DFT results

Q: What does r2SCAN meta-GGA give for monoclinic C7H5Cl3O (P21/c, No. 14)?
A: The r2SCAN-calculated gap in the absence of spin-orbit effects is 4.17 eV.

Task: estimate the r2SCAN meta-GGA result for monoclinic SnCs2S4 (C2/m, No. 12).
Answer: r2SCAN-calculated gap in the absence of spin-orbit effects 2.35 eV

Q: What does r2SCAN meta-GGA give for 57R-silicon carbide?
A: The r2SCAN-calculated gap in the absence of spin-orbit effects is 2.21 eV.
Experiment gives SiC (hexagonal, P63mc) a band gap of 3.26 eV.

Q: What does r2SCAN meta-GGA give for triclinic C9H9NNaO7PS (P-1, No. 2)?
A: The r2SCAN-calculated gap in the absence of spin-orbit effects is 2.09 eV.

Q: What does r2SCAN meta-GGA give for rhombohedral Lu2CBr2 (R-3m, No. 166)?
A: The r2SCAN-calculated gap in the absence of spin-orbit effects is 1.13 eV.

Q: What does r2SCAN meta-GGA give for trigonal AlInMgF6 (P312, No. 149)?
A: The r2SCAN-calculated gap in the absence of spin-orbit effects is 4.22 eV.

Task: estimate the r2SCAN meta-GGA result for monoclinic C9H13NO6S (P21, No. 4).
Answer: r2SCAN-calculated gap in the absence of spin-orbit effects 4.54 eV

Q: What does r2SCAN meta-GGA give for monoclinic SnTiF6 (C2/c, No. 15)?
A: The r2SCAN-calculated gap in the absence of spin-orbit effects is 2.99 eV.

Q: What does r2SCAN meta-GGA give for monoclinic SrPtS2O8 (C2/m, No. 12)?
A: The r2SCAN-calculated gap in the absence of spin-orbit effects is 2.30 eV.

Task: estimate the r2SCAN meta-GGA result for orthorhombic Y2BaSe4 (Pnma, No. 62).
Answer: r2SCAN-calculated gap in the absence of spin-orbit effects 1.76 eV

Q: What does r2SCAN meta-GGA give for trigonal NbTiYO6 (P-31c, No. 163)?
A: The r2SCAN-calculated gap in the absence of spin-orbit effects is 3.77 eV.

Task: estimate the r2SCAN meta-GGA result for rhombohedral Sn5O25P6 (R-3, No. 148).
Answer: r2SCAN-calculated gap in the absence of spin-orbit effects 3.51 eV

Task: estimate the r2SCAN meta-GGA result for ZrWMoO8 (R3).
Answer: r2SCAN-calculated gap in the absence of spin-orbit effects 3.41 eV

Task: estimate the r2SCAN meta-GGA result for rhombohedral BeZn3S4 (R3m, No. 160).
Answer: r2SCAN-calculated gap in the absence of spin-orbit effects 3.17 eV

Task: estimate the r2SCAN meta-GGA result for monoclinic C13H17BrO5S (P21, No. 4).
Answer: r2SCAN-calculated gap in the absence of spin-orbit effects 4.33 eV

Q: What does r2SCAN meta-GGA give for monoclinic HgTlSbS3 (P21/m, No. 11)?
A: The r2SCAN-calculated gap in the absence of spin-orbit effects is 1.16 eV.